When MgZn (space group R3̄m) is calculated with PET-OMAD-S (machine-learned potential), the cell volume (hexagonal axes) is 106.5 Å³ and the number of formula units Z is 3.
We ran PBE on K₅Cl₄Br (space group R3̄m) and found that its conventional cell volume (hexagonal axes, 30 atoms) is 1014 Å³.
When BCN (space group Cmc2₁) is calculated with r2SCANh, the unit cell volume (Z = 8) is 223.9 Å³.
We ran r2SCAN+U on Co₇O₈ (space group Fm3̄m) and found that its cell volume V (60 atoms) is 591.6 Å³.
We ran PET-OMAD-S+D3(BJ) (machine-learned potential) on BAl7N8 (space group Pm) and found that its volume of the conventional unit cell (Z = 1) is 155.5 Å³.
When HfV₅W₂ (space group I4/mmm) is calculated with PET-MAD-S 1.6 (machine-learned potential), the unit cell volume is 240.7 Å³, the number of formula units Z is 2 and the volume per atom is 15.05 Å³.
We ran MACE-MPA-0 (machine-learned potential) on FeCoPd₂P₂ (space group P4̄m2) and found that its unit cell volume is 75.80 Å³ and its number of atoms in the cell is 6.
We ran PBEsol on CdBe₃SSe₃ (space group R3m) and found that its unit cell volume (hexagonal axes, 24 atoms) is 450.4 Å³.